First-principles data

- In7AlN8 (space group Pm): DFT (r2SCAN) unit-cell volume 238.7 Å³, number of atoms in the cell 16
- HfZrSe3Te (space group P21/m, #11): PBE+D3(BJ) unit-cell volume (12 atoms) 305.9 Å³, volume per atom 25.50 Å³
- Li2O (space group Pn-3m, #224): DFT (PBEsol) unit-cell volume (6 atoms) 70.82 Å³
- MgAg2Al2 (space group C2/m): DFT-LDA unit-cell volume (10 atoms) 165.9 Å³, volume per atom 16.59 Å³
- GeSi2 (space group Cm, #8): PET-MAD-S 1.6 (machine-learned potential) unit-cell volume 503.2 Å³, number of atoms in the cell 24, volume per atom 20.97 Å³
- B2 NiAl (space group Pm-3m): r2SCAN+rVV10 unit-cell volume 23.33 Å³, number of formula units Z 1
- Ag5Cd2 (space group P-1, #2): PET-MAD-S 1.6 (machine-learned potential) unit-cell volume (7 atoms) 127.9 Å³
- WC-type MoP: DFT (PBEsol) unit-cell volume (Z = 1) 28.29 Å³, volume per atom 14.14 Å³
- Ca2LaYGa4Si4 (space group C2/m, #12): MACE-MPA-0 (machine-learned potential) unit-cell volume (24 atoms) 518.3 Å³, volume per atom 21.60 Å³
- ZrHf4Co (space group P4/mmm, #123): r2SCAN+rVV10 unit-cell volume (6 atoms) 119.0 Å³
- KLaHf2O6 (space group P4/mmm, #123): DFT (r2SCAN) unit-cell volume (10 atoms) 137.0 Å³
- CsSnI3 (space group Pnma, #62): hybrid DFT (HSE06) (remark: it relaxed far from the starting structure) unit-cell volume (Z = 4) 955.6 Å³
- Ba2PdGeO6 (space group Fm-3m): r2SCAN+rVV10 unit-cell volume 500.0 Å³, number of atoms in the cell 40
- YNiCoO4 (space group P21/m, #11): r2SCAN+U unit-cell volume (Z = 2) 171.5 Å³, volume per atom 12.25 Å³
- TiTa3V2N6 (space group R32, #155): DFT (PBEsol) unit-cell volume (hexagonal axes, 36 atoms) 345.7 Å³
- TiRuNi2Si8 (space group Cmmm, #65): DFT (PBEsol) unit-cell volume (24 atoms) 337.4 Å³
- ScTiO (space group P4/nmm, #129): DFT (PBEsol) unit-cell volume (6 atoms) 77.70 Å³, volume per atom 12.95 Å³
- CsNbF6 (space group R-3, #148): DFT (PBEsol) unit-cell volume (hexagonal axes, Z = 3) 448.1 Å³
- TiPtS4 (space group P-3m1, #164): optB88-vdW unit-cell volume 117.5 Å³, number of atoms in the cell 6, volume per atom 19.58 Å³
- LiGe2N3 (space group Cmc21): optB86b-vdW unit-cell volume (Z = 4) 268.6 Å³
- AlTiN (space group R3m, #160): DFT (r2SCAN) unit-cell volume (hexagonal axes) 338.0 Å³, number of formula units Z 9
- Fe6Ga (space group C2/m): DFT (r2SCAN) unit-cell volume 166.9 Å³, number of formula units Z 2, volume per atom 11.92 Å³
- SiSn (space group P3m1, #156): hybrid DFT (HSE06) unit-cell volume 540.3 Å³, number of formula units Z 10, volume per atom 27.01 Å³
- Cd3Sn (space group Pm-3m, #221): r2SCAN+rVV10 unit-cell volume (Z = 1) 91.40 Å³
- BaPbSSe (space group R3m, #160): DFT (PBEsol) unit-cell volume (hexagonal axes) 362.0 Å³, number of formula units Z 3
- SiO2 (space group P3121): r2SCAN+rVV10 unit-cell volume (9 atoms) 110.5 Å³, volume per atom 12.28 Å³
- MnNi (space group P4/mmm, #123): MS2 unit-cell volume 23.06 Å³, number of formula units Z 1
- HfNb3 (space group Fm-3m, #225): PBEsol+SOC unit-cell volume 291.8 Å³, number of formula units Z 4
- ZrPd6Sb (space group P4/mmm): hybrid DFT (HSE06) unit-cell volume 128.1 Å³, number of formula units Z 1
- LiIrGa2 (space group Fm-3m): DFT (PBE) unit-cell volume (Z = 4) 226.2 Å³
- NbPt3 (space group I4/mmm, #139): MACE-MPA-0 (machine-learned potential) unit-cell volume (Z = 2) 128.3 Å³
- BaSb2Te4 (space group P63mc, #186): r2SCAN+rVV10 unit-cell volume (Z = 2) 503.7 Å³